Within PET-OMAD-S (machine-learned potential), ZnPt5P (P4/mmm, tetragonal) is found to have a unit-cell volume (7 atoms) of 103.3 Å³.
rock-salt CaSe (Fm-3m) was studied in revTPSS, where its unit-cell volume (8 atoms) equals 209.7 Å³.